Ag2InGaO4 (space group P-6m2) | PET-MAD-S 1.6 (machine-learned potential) | cell volume 213.3 Å³ | number of atoms in the cell 16
TiRuO4 (space group P21/c) | r²SCAN | cell volume 748.8 Å³ | number of formula units Z 12
NaGaTe2 (space group I4/mcm) | r²SCAN+rVV10 | cell volume 453.1 Å³ | number of formula units Z 4 | volume per atom 28.32 Å³
orthorhombic Be$_{2}$SSe$_{4}$Zn$_{3}$ (space group Imm2, #44) | PET-OMat-S (machine-learned potential) | cell volume (20 atoms) 406.1 Å³
tetragonal C$_{3}$NZr$_{4}$ (space group P4/mmm, #123) | PBEsol | cell volume 100.0 Å³ | number of formula units Z 1 | volume per atom 12.50 Å³
orthorhombic Hg$_{2}$Mo$_{3}$Te$_{3}$ (space group Cmcm, #63) | r²SCAN+rVV10 | cell volume (32 atoms) 815.4 Å³
monoclinic P$_{2}$Sr (space group P2$_{1}$/c, #14) | r²SCAN | cell volume 440.1 Å³ | number of formula units Z 6
BrCsI$_{2}$Pb perovskite (space group P4/mmm, #123) | PET-MAD-S 1.6 (machine-learned potential) | cell volume (5 atoms) 239.2 Å³ | volume per atom 47.84 Å³
monoclinic CIY (space group P2$_{1}$/c, #14) | r²SCAN+D4 | cell volume 303.6 Å³ | number of atoms in the cell 12
orthorhombic B$_{4}$MnZr (space group Pbam, #55) | r²SCAN | cell volume (24 atoms) 214.6 Å³
rhombohedral Ge$_{5}$PbSn$_{2}$ (space group R3m, #160) | LDA | cell volume (hexagonal axes, Z = 3) 634.3 Å³ | volume per atom 26.43 Å³
orthorhombic Al$_{2}$CoGa (space group Cmcm, #63) | r²SCAN+rVV10 | cell volume (16 atoms) 219.2 Å³ | volume per atom 13.70 Å³
monoclinic HfN$_{4}$WZr$_{2}$ (space group P2/m, #10) | HSE06 | cell volume 90.08 Å³ | number of formula units Z 1 | volume per atom 11.26 Å³
triclinic Cs$_{2}$LiNbS$_{4}$ (space group P$\bar{1}$, #2) | r²SCAN+rVV10 | cell volume (Z = 2) 486.1 Å³
rhombohedral Mo$_{4}$Ti (space group R$\bar{3}$m, #166) | PET-OMat-S (machine-learned potential) | cell volume (hexagonal axes, Z = 3) 244.2 Å³
rhombohedral Cl$_{2}$Li$_{5}$N (space group R$\bar{3}$m, #166) | MACE-MPA-0 (machine-learned potential) | cell volume (hexagonal axes) 325.4 Å³ | number of atoms in the cell 24
hexagonal CIY$_{2}$ (space group P6$_{3}$/mmc, #194) | r²SCAN | cell volume (8 atoms) 181.8 Å³ | volume per atom 22.72 Å³
C6H9FO4 (space group P212121) | PET-MAD-S 1.6+D3(BJ) (machine-learned potential) | cell volume (Z = 4) 690.8 Å³
hexagonal CdTe | PET-MAD-S 1.6 (machine-learned potential) | cell volume 140.9 Å³ | number of atoms in the cell 4 | volume per atom 35.22 Å³
rhombohedral AsCl$_{6}$Li$_{2}$Rb (space group R$\bar{3}$, #148) | r²SCAN | cell volume (hexagonal axes) 822.3 Å³ | number of atoms in the cell 30
orthorhombic B$_{2}$FeNa$_{4}$O$_{6}$ (space group Pnnm, #58) | PBE+U | cell volume (26 atoms) 328.6 Å³
trigonal Hf$_{2}$Pd$_{3}$Si$_{4}$ (space group P$\bar{3}$m1, #164) | AM05 | cell volume 158.4 Å³ | number of atoms in the cell 9 | volume per atom 17.60 Å³
rhombohedral ordered NaTa$_{0.5}$Nb$_{0.5}$O$_{3}$ (space group R$\bar{3}$, #148) | PBE | cell volume (hexagonal axes, 30 atoms) 365.9 Å³ | volume per atom 12.20 Å³
monoclinic BrI$_{3}$Mg$_{4}$S$_{2}$ (space group Cm, #8) | r²SCAN+D3(BJ) | cell volume 516.6 Å³ | number of formula units Z 2
cubic H$_{6}$Li$_{2}$Pt (space group Fm$\bar{3}$m, #225) | LDA | cell volume 275.8 Å³ | number of atoms in the cell 36
tetragonal Al$_{3}$GaN$_{6}$Sc$_{2}$ (space group P4mm, #99) | SevenNet-0 (machine-learned potential) | cell volume (Z = 1) 117.2 Å³
cubic NO$_{6}$Ta$_{3}$ (space group Pa$\bar{3}$, #205) | HSE06 | cell volume (40 atoms) 748.4 Å³ | volume per atom 18.71 Å³
orthorhombic Al$_{3}$InNi$_{2}$ (space group Fmm2, #42) | vdW-DF | cell volume 394.3 Å³ | number of formula units Z 4
orthorhombic CoTi$_{5}$ (space group Cmcm, #63) | r²SCAN | cell volume (Z = 4) 381.6 Å³
tetragonal Al$_{4}$Co$_{5}$Mn (space group P4/mmm, #123) | r²SCAN | cell volume (Z = 1) 114.3 Å³
ZrSiO4 (space group F-43m) | LAK | cell volume 562.6 Å³ | number of atoms in the cell 24
RuSe4 (space group C2/m) | PET-OMat-S (machine-learned potential) | cell volume 214.7 Å³ | number of formula units Z 2 | volume per atom 21.47 Å³